Simulation summary

| compound | space group | case | theory | remark | result |
|---|---|---|---|---|---|
| tetragonal MgAl₂Te₄ | I4̄, tetragonal | conduction-band electrons | r²SCAN + spin-orbit coupling | - | thermoelectric power at 600 K and a carrier density of 1e+18 cm⁻³ -632 μV/K; thermoelectric power at 600 K and a carrier density of 1e+19 cm⁻³ -435 μV/K; thermoelectric power at 600 K and a carrier density of 1e+20 cm⁻³ -246 μV/K; thermoelectric power at 600 K and a carrier density of 1e+21 cm⁻³ -102 μV/K |
| triclinic ZnInGaTeS₃ | P1, triclinic | holes | r²SCAN + spin-orbit coupling | - | thermoelectric power at 600 K and a carrier density of 1e+18 cm⁻³ 692 μV/K; thermoelectric power at 600 K and a carrier density of 1e+19 cm⁻³ 494 μV/K; thermoelectric power at 600 K and a carrier density of 1e+20 cm⁻³ 301 μV/K; thermoelectric power at 600 K and a carrier density of 1e+21 cm⁻³ 129 μV/K |
| triclinic AgCu₃In₄Te₈ | P1, triclinic | holes | HSE06 + spin-orbit coupling | - | thermoelectric power at 600 K and a carrier density of 1e+18 cm⁻³ 531 μV/K; thermoelectric power at 600 K and a carrier density of 1e+19 cm⁻³ 335 μV/K; thermoelectric power at 600 K and a carrier density of 1e+20 cm⁻³ 157 μV/K; thermoelectric power at 600 K and a carrier density of 1e+21 cm⁻³ 50 μV/K |
| tetragonal MgZn₂F₆ | P4₂/mnm, tetragonal | holes | HSE06 + spin-orbit coupling | - | thermoelectric power at 600 K and a carrier density of 1e+18 cm⁻³ 828 μV/K; thermoelectric power at 600 K and a carrier density of 1e+19 cm⁻³ 630 μV/K; thermoelectric power at 600 K and a carrier density of 1e+20 cm⁻³ 431 μV/K; thermoelectric power at 600 K and a carrier density of 1e+21 cm⁻³ 233 μV/K |
| wurtzite cadmium oxide | - | holes | HSE06 + spin-orbit coupling | - | thermoelectric power at 600 K and a carrier density of 1e+18 cm⁻³ 710 μV/K; thermoelectric power at 600 K and a carrier density of 1e+19 cm⁻³ 512 μV/K; thermoelectric power at 600 K and a carrier density of 1e+20 cm⁻³ 317 μV/K; thermoelectric power at 600 K and a carrier density of 1e+21 cm⁻³ 144 μV/K |
| trigonal AgScTe₂ | P3̄m1, trigonal | conduction-band electrons | r²SCAN + spin-orbit coupling | The undoped crystal's own electrons and holes change the coefficient by 10 μV/K or more up to 10¹⁸ per cm³ at 300 K, up to 10²⁰ at 600 K and up to 10²⁰ at 900 K, and the second set's often at heavier doping and lower temperature too. Those values, of which some even have their sign reversed, hang on the gap, and on giving electrons and holes the same relaxation time. r2SCAN usually makes a gap too narrow. HSE06 gives these bands a gap of 0.52 eV | thermoelectric power at 600 K and a carrier density of 1e+18 cm⁻³ 30 μV/K; thermoelectric power at 600 K and a carrier density of 1e+19 cm⁻³ -119 μV/K; thermoelectric power at 600 K and a carrier density of 1e+20 cm⁻³ -250 μV/K; thermoelectric power at 600 K and a carrier density of 1e+21 cm⁻³ -114 μV/K |
| tetragonal ordered Sr₀.₇₅Ca₀.₂₅Se | P4/mmm, tetragonal | conduction-band electrons | r²SCAN + spin-orbit coupling | - | thermoelectric power at 600 K and a carrier density of 1e+18 cm⁻³ -582 μV/K; thermoelectric power at 600 K and a carrier density of 1e+19 cm⁻³ -385 μV/K; thermoelectric power at 600 K and a carrier density of 1e+20 cm⁻³ -196 μV/K; thermoelectric power at 600 K and a carrier density of 1e+21 cm⁻³ -57 μV/K |
| tetragonal AgZn₂AlS₄ | I4̄2m, tetragonal | conduction-band electrons | HSE06 + spin-orbit coupling | - | thermoelectric power at 600 K and a carrier density of 1e+18 cm⁻³ -391 μV/K; thermoelectric power at 600 K and a carrier density of 1e+19 cm⁻³ -202 μV/K; thermoelectric power at 600 K and a carrier density of 1e+20 cm⁻³ -65 μV/K |
| monoclinic Zr₂TiSe₆ | C2/m, monoclinic | conduction-band electrons | HSE06 + spin-orbit coupling | - | thermoelectric power at 600 K and a carrier density of 1e+18 cm⁻³ -173 μV/K; thermoelectric power at 600 K and a carrier density of 1e+19 cm⁻³ -459 μV/K; thermoelectric power at 600 K and a carrier density of 1e+20 cm⁻³ -282 μV/K; thermoelectric power at 600 K and a carrier density of 1e+21 cm⁻³ -116 μV/K |
| rhombohedral indium gallium zinc oxide | R3m, rhombohedral | conduction-band electrons | HSE06 + spin-orbit coupling | - | thermoelectric power at 600 K and a carrier density of 1e+18 cm⁻³ -405 μV/K; thermoelectric power at 600 K and a carrier density of 1e+19 cm⁻³ -215 μV/K; thermoelectric power at 600 K and a carrier density of 1e+20 cm⁻³ -71 μV/K |
| CsGaS₂-mC16 | - | holes | HSE06 + spin-orbit coupling | - | thermoelectric power at 600 K and a carrier density of 1e+18 cm⁻³ 774 μV/K; thermoelectric power at 600 K and a carrier density of 1e+19 cm⁻³ 576 μV/K; thermoelectric power at 600 K and a carrier density of 1e+20 cm⁻³ 379 μV/K; thermoelectric power at 600 K and a carrier density of 1e+21 cm⁻³ 191 μV/K |
| tetragonal MgGa₂GeN₄ | I4̄2m, tetragonal | holes | HSE06 + spin-orbit coupling | - | thermoelectric power at 600 K and a carrier density of 1e+18 cm⁻³ 740 μV/K; thermoelectric power at 600 K and a carrier density of 1e+19 cm⁻³ 542 μV/K; thermoelectric power at 600 K and a carrier density of 1e+20 cm⁻³ 347 μV/K; thermoelectric power at 600 K and a carrier density of 1e+21 cm⁻³ 168 μV/K |
| tetragonal ordered Sn₀.₈Ge₀.₂Se | I4, tetragonal | conduction-band electrons | r²SCAN + spin-orbit coupling | The undoped crystal's own electrons and holes change the coefficient by 10 μV/K or more up to 10¹⁹ per cm³ at 600 K and up to 10²⁰ at 900 K, and the second set's often at heavier doping and lower temperature too. Those values hang on the gap, and on giving electrons and holes the same relaxation time. r2SCAN usually makes a gap too narrow. HSE06 gives these bands a gap of 0.34 eV | thermoelectric power at 600 K and a carrier density of 1e+18 cm⁻³ -78 μV/K; thermoelectric power at 600 K and a carrier density of 1e+19 cm⁻³ -262 μV/K; thermoelectric power at 600 K and a carrier density of 1e+20 cm⁻³ -152 μV/K; thermoelectric power at 600 K and a carrier density of 1e+21 cm⁻³ -58 μV/K |
| CaSn5Te6 | C2/m | electrons | HSE06 + spin-orbit coupling | - | thermoelectric power at 600 K and a carrier density of 1e+18 cm⁻³ -507 μV/K; thermoelectric power at 600 K and a carrier density of 1e+19 cm⁻³ -336 μV/K; thermoelectric power at 600 K and a carrier density of 1e+20 cm⁻³ -192 μV/K; thermoelectric power at 600 K and a carrier density of 1e+21 cm⁻³ -70 μV/K |
| hexagonal SrCuAs | P6₃/mmc, hexagonal | conduction-band electrons | r²SCAN + spin-orbit coupling | The undoped crystal's own electrons and holes change the coefficient by 10 μV/K or more up to 10¹⁹ per cm³ at 300 K, up to 10²⁰ at 600 K and up to 10²⁰ at 900 K, and the second set's often at heavier doping and lower temperature too. Those values, of which some even have their sign reversed, hang on the gap, and on giving electrons and holes the same relaxation time. r2SCAN usually makes a gap too narrow. HSE06 gives these bands a gap of 0.49 eV | thermoelectric power at 600 K and a carrier density of 1e+18 cm⁻³ 54 μV/K; thermoelectric power at 600 K and a carrier density of 1e+20 cm⁻³ -191 μV/K; thermoelectric power at 600 K and a carrier density of 1e+21 cm⁻³ -107 μV/K |
| Ag2SiTe3 | Cmc21 | electrons | r²SCAN + spin-orbit coupling | The undoped crystal's own electrons and holes change the coefficient by 10 μV/K or more up to 10¹⁹ per cm³ at 900 K, and the second set's often at heavier doping and lower temperature too. Those values hang on the gap, and on giving electrons and holes the same relaxation time. r2SCAN usually makes a gap too narrow. HSE06 gives these bands a gap of 1.12 eV | thermoelectric power at 600 K and a carrier density of 1e+18 cm⁻³ -604 μV/K; thermoelectric power at 600 K and a carrier density of 1e+19 cm⁻³ -412 μV/K; thermoelectric power at 600 K and a carrier density of 1e+20 cm⁻³ -236 μV/K; thermoelectric power at 600 K and a carrier density of 1e+21 cm⁻³ -90 μV/K |
| monoclinic barium tellurate | P2₁/c, monoclinic | holes | r²SCAN + spin-orbit coupling | - | thermoelectric power at 600 K and a carrier density of 1e+18 cm⁻³ 766 μV/K; thermoelectric power at 600 K and a carrier density of 1e+19 cm⁻³ 568 μV/K; thermoelectric power at 600 K and a carrier density of 1e+20 cm⁻³ 372 μV/K; thermoelectric power at 600 K and a carrier density of 1e+21 cm⁻³ 193 μV/K |
| tetragonal MgZn₂WN₄ | I4̄2m, tetragonal | conduction-band electrons | r²SCAN + spin-orbit coupling | - | thermoelectric power at 600 K and a carrier density of 1e+18 cm⁻³ -558 μV/K; thermoelectric power at 600 K and a carrier density of 1e+19 cm⁻³ -362 μV/K; thermoelectric power at 600 K and a carrier density of 1e+20 cm⁻³ -181 μV/K; thermoelectric power at 600 K and a carrier density of 1e+21 cm⁻³ -82 μV/K |
| monoclinic ordered Mg₀.₂₅Zn₀.₇₅O | Cm, monoclinic | holes | r²SCAN + spin-orbit coupling | - | thermoelectric power at 600 K and a carrier density of 1e+18 cm⁻³ 764 μV/K; thermoelectric power at 600 K and a carrier density of 1e+19 cm⁻³ 566 μV/K; thermoelectric power at 600 K and a carrier density of 1e+20 cm⁻³ 370 μV/K; thermoelectric power at 600 K and a carrier density of 1e+21 cm⁻³ 190 μV/K |
| hexagonal LaCuSi | P6₃/mmc, hexagonal | holes | HSE06 + spin-orbit coupling | - | thermoelectric power at 600 K and a carrier density of 1e+18 cm⁻³ -25 μV/K; thermoelectric power at 600 K and a carrier density of 1e+19 cm⁻³ -25 μV/K; thermoelectric power at 600 K and a carrier density of 1e+20 cm⁻³ -24 μV/K |
| trigonal CaSnTeO₆ | P3̄1c, trigonal | holes | r²SCAN + spin-orbit coupling | The holes are so heavy that they may hop rather than move in bands, which the calculation assumes | thermoelectric power at 600 K and a carrier density of 1e+18 cm⁻³ 827 μV/K; thermoelectric power at 600 K and a carrier density of 1e+19 cm⁻³ 629 μV/K; thermoelectric power at 600 K and a carrier density of 1e+20 cm⁻³ 431 μV/K; thermoelectric power at 600 K and a carrier density of 1e+21 cm⁻³ 237 μV/K |
| Ba2HfSe2S2 | I4/mmm | holes | r²SCAN + spin-orbit coupling | The undoped crystal's own electrons and holes change the coefficient by 10 μV/K or more up to 10¹⁹ per cm³ at 900 K, and the second set's often at heavier doping and lower temperature too. Those values hang on the gap, and on giving electrons and holes the same relaxation time. r2SCAN usually makes a gap too narrow. HSE06 gives these bands a gap of 1.27 eV | thermoelectric power at 600 K and a carrier density of 1e+18 cm⁻³ 658 μV/K; thermoelectric power at 600 K and a carrier density of 1e+19 cm⁻³ 463 μV/K; thermoelectric power at 600 K and a carrier density of 1e+20 cm⁻³ 279 μV/K; thermoelectric power at 600 K and a carrier density of 1e+21 cm⁻³ 128 μV/K |
| LuGaO3 | P63/mmc | electrons | r²SCAN + spin-orbit coupling | - | thermoelectric power at 600 K and a carrier density of 1e+18 cm⁻³ -445 μV/K; thermoelectric power at 600 K and a carrier density of 1e+19 cm⁻³ -252 μV/K; thermoelectric power at 600 K and a carrier density of 1e+20 cm⁻³ -97 μV/K |
| half-Heusler TaRuSb | - | conduction-band electrons | r²SCAN + spin-orbit coupling | The undoped crystal's own electrons and holes change the coefficient by 10 μV/K or more up to 10¹⁸ per cm³ at 900 K, and the second set's often at heavier doping and lower temperature too. Those values hang on the gap, and on giving electrons and holes the same relaxation time. HSE06 gives these bands a gap of 1.27 eV | thermoelectric power at 600 K and a carrier density of 1e+18 cm⁻³ -543 μV/K; thermoelectric power at 600 K and a carrier density of 1e+19 cm⁻³ -347 μV/K; thermoelectric power at 600 K and a carrier density of 1e+20 cm⁻³ -166 μV/K; thermoelectric power at 600 K and a carrier density of 1e+21 cm⁻³ -75 μV/K |